Simulation summary

crystal, space group, system, functional, defect formation enthalpy with the Fermi energy at midgap [eV]
P₆Rb₄Se₁₈Th₂, "P1̄, no. 2", "selenium-site fluorine, 2i site at (0.27, 0.03, 0.98), under the growth conditions most favorable for the defect", r²SCAN+rVV10 with HSE06 band edges, 1.59